{"compound": "amorphous TeO2", "system": "interstitial Cl", "method": "HSE06", "remark": "this method failed its lab check; a learned potential made the glass; the carrier often lies away from the defect", "std. dev. of the +1/0 charge transition level (above VBM, over sites) [eV]": 0.40, "std. dev. of the +1/-1 charge transition level (above VBM, over sites) [eV]": 0.16}
{"compound": "Nb28.57O71.43 glass", "system": "H interstitial", "method": "HSE06", "remark": "this method failed its lab check; a learned potential made the glass; the carrier often lies away from the defect", "std. dev. of the +1/0 charge transition level (above VBM, over sites) [eV]": 0.18}
{"compound": "amorphous La2Si2O7", "system": "Sn on Si's site", "method": "HSE06", "remark": "this method failed its lab check; a learned potential made the glass", "std. dev. of the 0/-1 charge transition level (above VBM, over sites) [eV]": 0.54, "std. dev. of the -1/-2 charge transition level (above VBM, over sites) [eV]": 0.48, "std. dev. of the 0/-2 charge transition level (above VBM, over sites) [eV]": 0.48}
{"compound": "amorphous SrTiO3", "system": "interstitial F", "method": "HSE06", "remark": "this method failed its lab check; a learned potential made the glass", "std. dev. of the 0/-1 charge transition level (above VBM, over sites) [eV]": 0.23}
{"compound": "amorphous Y2O3", "system": "electrons trapped by the film itself", "method": "HSE06", "remark": "this method failed its lab check; a learned potential made the glass", "std. dev. of the 0/-1 charge transition level (above VBM, over sites) [eV]": 0.13, "std. dev. of the -1/-2 charge transition level (above VBM, over sites) [eV]": 0.24, "std. dev. of the 0/-2 charge transition level (above VBM, over sites) [eV]": 0.16}
{"compound": "Al25Si12.5O62.5 glass", "system": "electrons trapped by the film itself", "method": "HSE06", "remark": "this method failed its lab check; a learned potential made the glass; HSE06 spreads holes too much in silica; often metastable", "std. dev. of the 0/-1 charge transition level (above VBM, over sites) [eV]": 0.20}